Calculated properties

r2SCAN predicts that Ca2Au7Sn (space group P-4m2, tetragonal) has an imaginary part of the dielectric constant due to interband transitions at 0.5 eV of 106, an imaginary part of the dielectric constant due to interband transitions at 0.75 eV of 76, an imaginary part of the dielectric constant due to interband transitions at 1 eV of 37, an imaginary part of the dielectric constant due to interband transitions at 1.25 eV of 23, an imaginary part of the dielectric constant due to interband transitions at 1.5 eV of 18 and an imaginary part of the dielectric constant due to interband transitions at 2 eV of 11.

r2SCAN+rVV10 predicts that Im-3m Ta(110) on Imma NiFe2O4(100) [spinel (110)] has a shortest nearest-neighbor distance across the interface of 2.05 Å and a dipole potential step across the interface of -0.36 eV.

r2SCAN predicts that Ra3MgNb2O9 (space group P-3m1, trigonal) has a Nb–O nearest-neighbor distance of 1.93 Å, a Mg–O nearest-neighbor distance of 2.17 Å and a Ra–O nearest-neighbor distance of 2.92 Å.

r2SCAN+rVV10 with HSE06 band edges gives SrMg2Sb2 (0001) (P-3m1) with an YB4 (100) (P4/mbm) overlayer (remark: this method failed a lab check: a barrier's change between two metals on one substrate) an electron barrier height of 0.76 eV and a hole barrier height of 0.53 eV.

r2SCAN+rVV10 gives ordered Cs0.4Li0.6Br (space group C2/m, monoclinic) a stiffness matrix element C46 of 0.0 GPa.

r2SCAN gives MnTiN2 (space group I-42d, tetragonal) a density of 4.53 g/cm3, an E_compound − E_competing phases of 29 meV per atom and an E_coh of 5.61 eV/atom.

HSE06 predicts that a Ge_Si center (site 5 of 5) in ordered Sn0.5Si2.5N4 (space group Pm, monoclinic) (1 in 10) has a calculated largest energy gap near the Fermi level of 4.425 eV and a calculated ε(lowest unoccupied) − ε(highest occupied) of 4.425 eV.

HSE06 predicts that Rb2KYF6 (space group Fm-3m) has a calculated energy gap of 8.24 eV.